Sc2MnIn in #123 by DFT (r2SCAN) -> magnetisation μ_0M 0.42 T, Fermi-level spin polarization -40 %
Ti5Co6Cu in #71 by DFT (r2SCAN) -> magnetisation μ_0M 0.24 T, Fermi-level spin polarization 80 %